Task: estimate the vdW-DF2 result for FeSi-type PdGa.
Answer: longitudinal acoustic velocity (vL) 3.24 km s⁻¹, speed of sound (shear) 1.74 km s⁻¹ and θD 222 K

Q: What does r2SCAN+rVV10 give for amorphous 71SiO₂–19.4K₂O–9.7B₂O₃ (mol%) (remark: a learned potential made the glass)?
A: The longitudinal sound speed cL is 4.43 km s⁻¹ and the transverse elastic wave velocity is 2.58 km s⁻¹.

Q: What does r2SCAN+rVV10 give for amorphous 28.2B₂O₃–50SiO₂–21.8GeO₂ (mol%) (remark: a learned potential made the glass; the cells have voids)?
A: The longitudinal sound speed cL is 4.34 km s⁻¹ and the transverse elastic wave velocity is 2.63 km s⁻¹.

Q: What does r2SCAN+rVV10 give for amorphous 65SiO₂–5B₂O₃–17.6K₂O–7.5CaO–4.9MgO (mol%) (remark: a learned potential made the glass)?
A: The longitudinal sound speed cL is 4.67 km s⁻¹ and the transverse elastic wave velocity is 2.71 km s⁻¹.